Simulation summary

Calculations on chalcopyrite CuAlTe2 with PET-OMAD-S (machine-learned potential) yield a cell volume of 431.6 Å³, a number of formula units Z of 4 and a volume per atom of 26.97 Å³.
Calculations on Au4Sn5 [Imm2] with r2SCAN+rVV10 yield a cell volume V of 428.6 Å³ and a number of atoms in the cell of 18.
With PBE0, we obtain for TlTiO(PO4) [Pna21, No. 33] a unit cell volume of 892.8 Å³ and a number of formula units Z of 8.
Calculations on ordered Hf0.75Zr0.25O2 [P-42m, No. 111] with DFT-PBE yield a conventional cell volume (12 atoms) of 134.0 Å³.
With DFT-PBEsol, we obtain for Mg3Mn3Se4Te2 [P3m1, No. 156] (remark: not the ground state) a unit cell volume of 327.6 Å³ and a number of formula units Z of 1.
With DFT-PBEsol, we obtain for NbMoN2 [Pnnm, No. 58] a unit cell volume of 82.69 Å³ and a number of atoms in the cell of 8.
Calculations on Na3PdGa3O8 [R-3m] with DFT-r2SCAN yield a conventional cell volume (hexagonal axes, 45 atoms) of 495.0 Å³.
Calculations on CaCd2Sb2 [P-3m1, No. 164] with DFT-PBEsol yield a cell volume (5 atoms) of 139.6 Å³ and a volume per atom of 27.93 Å³.
With PET-MAD-S 1.6 (machine-learned potential), we obtain for Sr2AgO2I [R-3m] a unit cell volume (hexagonal axes, 18 atoms) of 445.6 Å³ and a volume per atom of 24.76 Å³.
Calculations on Li2C2 [Immm] with DFT-r2SCAN yield a volume of the conventional unit cell of 93.28 Å³ and a number of formula units Z of 2.
With DFT-PBEsol, we obtain for HfTaInAl [P4mm, No. 99] a cell volume (Z = 1) of 74.07 Å³.
Calculations on AlSn3Sb3 [P3m1, No. 156] with r2SCAN+rVV10 yield a volume of the unit cell of 2280 Å³ and a number of atoms in the cell of 77.